Calculated properties

| compound | space group | method | result |
|---|---|---|---|
| C$_{28}$H$_{14}$Cl$_2$N$_4$ | P$\bar{1}$ | r²SCAN+rVV10 | ⟨V$_{Bader}$⟩(C) 9.6 Å^3; ⟨V$_{Bader}$⟩(H) 6.3 Å^3; ⟨V$_{Bader}$⟩(N) 18.5 Å^3; ⟨V$_{Bader}$⟩(Cl) 29.7 Å^3 |
| Gd$_2$GeCl$_2$ | P$\bar{3}$m1 | r²SCAN+rVV10 | ⟨V$_{Bader}$⟩(Gd) 18.3 Å^3; ⟨V$_{Bader}$⟩(Ge) 32.9 Å^3; ⟨V$_{Bader}$⟩(Cl) 31.9 Å^3 |
| CaTiIr2 | P4/mmm | r2SCAN | ⟨V$_{Bader}$⟩(Ca) 12.2 Å^3; ⟨V$_{Bader}$⟩(Ti) 8.5 Å^3; ⟨V$_{Bader}$⟩(Ir) 23.8 Å^3 |
| C$_{12}$H$_{14}$N$_2$NiO$_4$ | C2/c | r²SCAN+rVV10 | ⟨V$_{Bader}$⟩(N) 9.9 Å^3; ⟨V$_{Bader}$⟩(H) 5.8 Å^3; ⟨V$_{Bader}$⟩(Ni) 9.7 Å^3; ⟨V$_{Bader}$⟩(C) 9.2 Å^3; ⟨V$_{Bader}$⟩(O) 16.0 Å^3 |